EuOs4B4 [P42/n] was studied in r²SCAN, where its elastic stiffness C16 equals 21.9 GPa.
Within HSE, a F-on-O substitution (FO) in cubic quadruple perovskite CaMn7O12 (F doping level: 8.33%) (remark: not the ground state) is found to have a net spin magnetisation per cell of 28 μ_B and a largest on-site spin moment of 3.620 μ_B.
Within r²SCAN, ScRhPtAl [F-43m] is found to have a wavelength of the dip in reflectivity of 520 nm and a reflectance at the local minimum of the reflection spectrum of 32 %.
Within r²SCAN, Ta2MoIr [Fm-3m] is found to have an elastic stiffness C11 of 438 GPa, an elastic stiffness C12 of 187 GPa and an elastic stiffness C44 of 120 GPa.
ZnCdSn2P2As2 [C2] was studied in PET-MAD-S 1.6+D3(BJ) (machine-learned potential), where its cell volume per atom equals 25.0 Å3/atom.
Within r²SCAN, Ca(BF4)2 [C2/m] is found to have an effective mass of electrons at an angle of 8° to the crystallographic c axis of 0.72 m_0 and a me* perpendicular to that axis of 0.81 m_0.
The (100) surface of RaAgSF [P4/nmm] (8.6 Å thick film) was studied in revTPSS, where its surface electron affinity (EA) equals 2.39 eV.
A sheet of WMoO6 (-0.8% biaxial strain in its plane) was studied in GLLB-SC, where its theoretical Eg^dir equals 3.796 eV.
The (100) surface of Sn2WO5 [P21/c] (ending in O over Sn, from the bulk band edges) was studied in HSE, where its surface electron affinity (EA) equals 3.27 eV.
Within r²SCAN, Ba2CuGa7 [P-4m2] is found to have a zz component of the Ba electric-field-gradient tensor in its principal axis system of -3.80 ×10²¹ V/m², a ηQ(Ba) of 0.77, a magnitude of e²qQ/h at the Ba site of 21.7 MHz, a maximum barium nuclear quadrupole resonance (NQR) frequency of 11.9 MHz, a zz component of the Cu electric-field-gradient tensor in its principal axis system of -1.59 ×10²¹ V/m² and a ηQ(Cu) of 0.00.
Within r²SCAN, LuBi3O6 [P1] is found to have a theoretical smallest direct gap of 2.91 eV.
Copper dissolved at low concentration in L21 Co2TaSi was studied in r²SCAN, where its solution energy of Cu equals -2.33 eV, its copper solution energy E_sol at saturation equals -2.33 eV, its Cu-induced volume change per dopant atom equals -0.8 Å^3 and its heat of solution at saturation minus that from the element equals 0.00 eV.
Within r²SCAN, Nb2IrAu [P4/mmm] is found to have a cell volume per atom of 16.6 Å3/atom.
Within r²SCAN, Pb2In2Si2O9 [Pna21] is found to have a density of states effective mass for electrons of 0.90 m_0, a CB effective density of states at room temperature of 2.2e+19 per cm³, an energy distance from the lowest conduction band to the next of 0.02 eV, a hole effective mass mh* of 8.2 m_0, a valence-band density-of-states effective mass of 9.6 m_0 and an effective density of states for holes at room temperature of 7.5e+20 per cm³.
ScIr2Ga [P4/mmm] was studied in r²SCAN, where its unscreened Drude ħω_p equals 3.23 eV, its smallest principal value of unscreened ħω_p equals 2.83 eV, its first (lowest) plasmon energy equals 15.66 eV, its solar absorptance of an opaque sample equals 45 %, its daylight transmittance of a 10 nm film equals 22 % and its spectral width of the indefinite-permittivity range equals 0.00 eV.
Within r²SCAN+rVV10 with the gap of HSE06, with independent particles, K2In2Te3 [C2/m] is found to have a largest principal refractive index in the long-wavelength limit of 2.56 and an oscillator energy in the single-oscillator model of refractive index dispersion of 4.4 eV.